Computed values

r²SCAN run on ordered Hf0.8Zr0.2C in I4/m, #87 finished: free-carrier plasma frequency = 3.48 eV, RMS Fermi velocity = 7.02 ×10⁵ m/s, λ × ρ0 = 30.0 ×10⁻¹⁶ Ω m², lowest Drude plasma frequency = 3.44 eV, ħω_p (max) = 3.55 eV, ρ0λ along the best axis = 28.9 ×10⁻¹⁶ Ω m²
r²SCAN run on YCo4Ga8 in I4/mmm finished: density of electronic states at εF = 0.46 per eV per atom
WC run on K2NaLiZn2S4 in C222 finished: formation energy = -1.2 eV per atom
r²SCAN run on SnTa4Se8 in P6_3/mmc, #194 finished: free-carrier plasma frequency = 1.26 eV, RMS Fermi velocity = 2.23 ×10⁵ m/s, λ × ρ0 = 74.9 ×10⁻¹⁶ Ω m², lowest Drude plasma frequency = 0.70 eV, ħω_p (max) = 1.46 eV, ρ0λ along the best axis = 56.5 ×10⁻¹⁶ Ω m²